Calculated properties

YO(NO3) (Pcca)
functional: r²SCAN+rVV10
Y-projected ⟨ωph⟩: 193 cm⁻¹
N-projected ⟨ωph⟩: 938 cm⁻¹
O-projected ⟨ωph⟩: 477 cm⁻¹

HoGa₃ (P6₃/mmc)
functional: r²SCAN
ε″ (interband, 0.5 eV): 61
ε″ (interband, 0.75 eV): 61
ε″ (interband, 1 eV): 61
ε″ (interband, 1.25 eV): 60
ε″ (interband, 1.5 eV): 52
ε″ (interband, 2 eV): 36

CdV₂(P₂O₇)₂ (P-1)
functional: r²SCAN+U
m*_DOS (electrons): 14 m0
300 K effective density of conduction-band states NC: 1.3e+21 cm^-3
ΔE to next CB (same spin): 0.30 eV
absolute energy difference between the majority- and minority-spin conduction band edges: 1.06 eV
hole effective mass: 5.5 m0
hole DOS effective mass: 2.8 m0

rock-salt NbC
functional: r²SCAN-L
remark: without LO-TO splitting
ω_max(Γ): 506 cm⁻¹
experiment: zone-centre TO phonon = 17 THz, or 567 cm⁻¹ (zone-centre optical mode, TO and LO not distinguished)